According to r2SCAN-L, ZrFe2Zn20 (Fd-3m) has a density of states within about 0.4 eV of the Fermi level of 0.321 states/eV per atom.

According to r²SCAN, PbAl2S4 (Cccm) has a formation energy of -1.12 eV per atom.

At the r²SCAN level, Ru2ZrSi (Fm-3m) shows an electronic permittivity of 27.5, an ionic permittivity of 29.6, a refractive index of 5.24, a birefringence of 0.000, a reflectance below the gap of 0.462 and an electronic polarisability of 12.6 Å³ per formula unit.

At the HSEsol level, a 2D form of CaGe2As2 (R-3m, rhombohedral) (3 layers) shows a surface ionization energy of 3.82 eV.

At the HSE level, the (001) surface of RbSm(CO3)2 (C2/c) (ending in O over O and O, from the bulk band edges) (remark: 4f levels left out) shows a surface ionization energy of 7.57 eV.

According to LDA, AlIr2NbSr (I-4m2, tetragonal) has a volume of 19.3 Å³ per atom.

At the r2SCAN+rVV10 with HSE06 band edges level, a vacancy on the bismuth sublattice (V(Bi)) in Bi4GeTe7 (P-3m1, trigonal) (site 2d at 1/3 2/3 0.15, in the growth that favours it most) shows a formation energy with Fermi level at valence band top (charge +1) of 1.00 eV, a formation energy with Fermi level at valence band top (charge 0) of 1.68 eV and a formation energy with Fermi level at valence band top (charge -3) of 1.74 eV.

At the r²SCAN level, Au2AgLa3 (P4/mmm, tetragonal) shows a states at the Fermi level per eV per atom of its element (La 5d) of 0.99, a states at the Fermi level per eV per atom of its element (La 4f) of 0.13, a states at the Fermi level per eV per atom of its element (Ag 4d) of 0.063 and a states at the Fermi level per eV per atom of its element (Au 5d) of 0.091.

According to r2SCAN+SOC, Al2SrH2 (P-3m1, trigonal) (remark: The undoped crystal's own electrons and holes change the coefficient by 10 μV/K or more up to 10²⁰ per cm³ at 300 K, up to 10²⁰ at 600 K and up to 10²⁰ at 900 K, and the second set's often at heavier doping and lower temperature too. Those values, of which some even have their sign reversed, hang on the overlap, and on giving electrons and holes the same relaxation time. r2SCAN can close a real gap. HSE06 gives these bands no gap) has a undoped carriers of each sign (300 K) of 1.7e+20 per cm³, a undoped carriers of each sign (600 K) of 1.9e+20 per cm³ and a undoped carriers of each sign (900 K) of 2.2e+20 per cm³.

According to r2SCAN+U, orthorhombic Mn2Ca3O7 (Cmc21, orthorhombic) has an elastic constant (C11) of 270 GPa, an elastic constant (C12) of 140 GPa, an elastic constant (C13) of 117 GPa, an elastic constant (C22) of 253 GPa, an elastic constant (C23) of 101 GPa and an elastic constant (C33) of 250 GPa.

At the r²SCAN level, ReY3O7 (C2221, orthorhombic) shows an electrons per atom (filled shells, Y 4d) of 1.1, a band centre from the valence band top (filled shells, Y 4d) of -4.49 eV, an electrons per atom (filled shells, Re 5d) of 4.3, a band centre from the valence band top (filled shells, Re 5d) of -4.75 eV, an electrons per atom (filled shells, O 2p) of 4.9 and a band centre from the valence band top (filled shells, O 2p) of -4.18 eV.

At the WC level, ordered CdGe0.5Si0.5As0.5P1.5 (P1, triclinic) (remark: doubtful: it includes the strain energy of another functional's geometry) shows an energy of mixing from Cd2GeSiP4 and Cd2GeSiAs4 in the I-4 structure of 3.142 meV/atom.

At the r²SCAN level, LaPt2 on 4H-SiC(000-1) shows an interface energy of 1.02 J/m².

According to r²SCAN, 1:2 ordered perovskite Ta2ZnBa3O9 has a net magnetic moment of 0.00 μB per atom.

At the r²SCAN level, GaNiCoV (I-4m2, tetragonal) shows a formation energy of -0.29 eV per atom.

At the r²SCAN level, Mg2ZrIn3 (Cmmm) shows an energy of the cheapest swap of two unlike atoms of 0.64 eV.

According to r²SCAN, La2AgO4 (I4/mmm) has a mean Bader charge (Ag) of 0.84 e, a mean Bader charge (La) of 2.12 e and a mean Bader charge (O) of -1.27 e.

At the HSEsol level, Al15Ag16SbTe8Se24 (P1, triclinic) (remark: with spin-orbit coupling) shows an energy above competing phases of 36 meV/atom.

According to PET-OMat-S (machine-learned potential), Al3Zn6Sr3SiGe2 (C2, monoclinic) has a volume of 20.5 Å³ per atom.

At the r²SCAN level, Y3Ag2In3 (P-62m) shows an absorption of a small sphere in water (400 to 700 nm) of 20 μm²/μm³ and an absorption of a small sphere in water (700 to 1350 nm) of 4.7 μm²/μm³.

At the r2SCAN+rVV10 level, Np3CrK3S8 (R-3m, rhombohedral) shows a calculated band gap with spin-orbit coupling of 0.00 eV.

According to GGA-PBEsol, IrPbCsH6 (P3m1, trigonal) (on the lattice of RbPbIrH6) has a static dielectric constant of 21.8.

According to r2SCAN+SOC, p-type transport in beta-BiAsO4 has a highest power factor over relaxation time (300 K) of 17 ×10¹⁰ W/(m K² s), a highest power factor over relaxation time (600 K) of 35 ×10¹⁰ W/(m K² s) and a highest power factor over relaxation time (900 K) of 46 ×10¹⁰ W/(m K² s).

At the r²SCAN level, Nb3NiS6 (P6322, hexagonal) shows an interband ε2 (3 eV) of 12 and an interband ε2 (5 eV) of 11.